Calculated properties

* AlLaSr in P63/mmc, #194: r2SCAN plasmonic FOM (−Re ε/Im ε) at 633 nm 0.24, opaque-surface solar absorptance α_sol 44 %, daylight transmission at 10 nm thickness 29 %, spectral width of the indefinite-permittivity range 0.00 eV, mean ε2 over 800–2500 nm (interband only, no Drude term) 33